First-principles data

tetragonal AgCd2TlSe4 [No. 121] / rSCAN (remark: doubtful: it includes the strain energy of another functional's geometry) / energy of formation: -0.5 eV/atom
tetragonal Sc3TaRh12 [No. 123] / r2SCAN meta-GGA / plasma frequency: 5.02 eV / rms Fermi velocity: 4.10 ×10⁵ m/s / resistivity times mean free path: 9.02 ×10⁻¹⁶ Ω m² / lowest plasma frequency: 4.65 eV / highest plasma frequency: 5.19 eV / resistivity times mean free path along best axis: 8.32 ×10⁻¹⁶ Ω m²